film of rhombohedral Al2O3(01-12) on SrCaGe(100), fit 2
functional: r2SCAN+rVV10
ideal work of separation: 1.02 J/m2
d_min (film–substrate): 2.41 Å
interfacial dipole: 0.996 eV

Ra3SrO4 (Cmmm, No. 65)
functional: TASK
remark: doubtful
hole conductivity effective mass (directional harmonic mean): 0.898 m0

Ca4Sn3GeN8 (R-3m)
functional: DFT-r2SCAN
E_f: -0.55 eV/atom

CaCuP (P6_3/mmc, No. 194)
functional: r2SCAN+rVV10
shear modulus μ: 59 GPa
tensile modulus: 143 GPa

ordered Ga0.75Al0.25P0.75As0.25 (R3m, No. 160)
functional: PET-OMat-S (machine-learned potential)
lowest q = 0 optical phonon frequency ν_opt (minus sign if imaginary): 61.47 cm^-1
average κL at room temperature: 42.39 W m-1 K-1
κL perpendicular to c at room temperature: 46.39 W m-1 K-1
c-axis phonon thermal conductivity κph at room temperature: 34.38 W m-1 K-1
lattice thermal conductivity (κxx + κyy + κzz)/3 at room temperature with one isotope per element: 43.91 W m-1 K-1

1L-GaSe in contact with Cd(10-10)
functional: r2SCAN+rVV10 with HSE06 band edges
remark: this method failed a lab check: a barrier's change between two contacts, against spectra
barrier height ΦBn: 0.745 eV
barrier height ΦBp: 2.24 eV

SrAg2SiS4 (I222, No. 23)
functional: DFT-r2SCAN
clamped-ion permittivity ε∞ computed with the r2SCAN functional: 5.73

CsCl-type LuCd (Pm-3m, No. 221)
functional: DFT-r2SCAN
perceptual lightness L*: 77
a* (CIELAB colour): 0.00
CIELAB yellow-blue coordinate b*: 3
chroma C*: 3

Co6PdPtNi (Cm, No. 8)
functional: DFT-PBEsol
ρ: 11.47 g/cc
mean nearest-neighbour distance: 2.437 Å
cell parameter a: 10.72 Å
b-axis length: 3.575 Å
c-axis lattice parameter: 5.679 Å
lattice parameter β (conventional cell): 108.2 deg

CuMoO4 (copper(II) molybdate) (P-1, No. 2)
functional: r2SCAN and HSE06
electronic dielectric constant: 4.70
ionic dielectric constant ε_ion: 5.47
RI: 2.17
linear birefringence: 0.231
reflectance in the transparent region below the gap: 0.136
clamped-ion polarisability: 9.52 Å³ per formula unit

C16H6CoN10 (P21/c)
functional: r2SCAN+rVV10
E_exf: 14.2 meV/Å²
exfoliation energy E_exf: 26 meV per atom
monolayer IP: 4.86 eV
electron affinity EEA of the free-standing monolayer: 3.56 eV

AgGaSi2P4 (Pc, No. 7)
functional: r2SCAN+rVV10
calculated minimum direct energy gap: 1.40 eV

Rb2Se5 (P2_12_12_1, No. 19)
functional: r2SCAN+rVV10
⟨V_Bader⟩(Rb): 27.6 Å^3
⟨V_Bader⟩(Se): 32.8 Å^3

KPdPS4 (P4_2/mnm, No. 136)
functional: r2SCAN+rVV10
average phonon frequency of the K atoms: 99 cm^-1
average phonon frequency of the Pd atoms: 150 cm^-1
average phonon frequency of the P atoms: 412 cm^-1
average phonon frequency of the S atoms: 251 cm^-1

MgTi4O8 (P1, No. 1)
functional: r2SCAN+U and HSE06
remark: signs depend on the cell's orientation
piezoelectric strain coefficient d31: -1.4 pC/N
piezoelectric strain coefficient d32: 2.9 pC/N
piezoelectric strain coefficient d33: -1.1 pC/N
piezoelectric strain coefficient d34: 5.9 pC/N
piezoelectric strain coefficient d35: -4.0 pC/N
piezoelectric strain coefficient d36: -8.3 pC/N

K3AlAs2 (P-1, No. 2), arsenic vacancy (VAs), atomic position 2i: 0.13, 0.91, 0.54
functional: DD-RSH-CAM
remark: further charges may be stable
trap level Et − Ev (3+/2+): 0.50 eV
trap depth Ec − Et (3+/2+): 1.10 eV
trap level Et − Ev (2+/+): 0.90 eV
trap depth Ec − Et (2+/+): 0.71 eV
trap level Et − Ev (+/0): 1.58 eV
trap depth Ec − Et (+/0): 0.03 eV

Ba4YNb3O12 (Im-3m, No. 229)
functional: DFT-r2SCAN
interband ε2 at 3 eV: 0.15
interband ε2 at 5 eV: 3.5

NiIn3Sn (C2/m, No. 12)
functional: DFT-r2SCAN
calculated Eg: 0.00 eV

BiMg2O2(PO4) (Pnma, No. 62)
functional: DFT-r2SCAN
ε(0): 11.5

Rb4Zn2PbSn (Amm2, No. 38), neutral rubidium vacancy (VRb) (site 1 of 2), simulation box of 32 atoms
functional: DFT-PBEsol
remark: doubtful: the moment doesn't fit the electron count, so bands are partly filled on this k-mesh
net spin magnetic moment per cell: 0.736 μ_B
largest local spin magnetic moment μ_spin: 0.055 μ_B

Ir5In (P-62m)
functional: DFT-r2SCAN
ρ: 19.54 g/cc
mean nearest-neighbour distance: 2.700 Å
cell parameter a: 4.833 Å
c-axis lattice parameter: 4.520 Å
average nearest-neighbor distance at the 12-coordinate Ir site: 2.778 Å

ScPd2Li (Fm-3m, No. 225)
functional: DFT-PBEsol
mean atomic volume: 15.4 Å^3/atom

Ti5C2N3 (Immm, No. 71), (001) plane strained biaxially by -1.5%
functional: DFT-HSE06
calculated Eg: 0.00 eV

Ca2Ta2O7 (calcium pyrotantalate) (C2/m, No. 12), interstitial tantalum (Ta_i)
functional: DD-RSH-CAM
trap level Et − Ev (2+/+): 5.70 eV
trap depth Ec − Et (2+/+): 2.67 eV
trap level Et − Ev (+/0): 5.82 eV
trap depth Ec − Et (+/0): 2.55 eV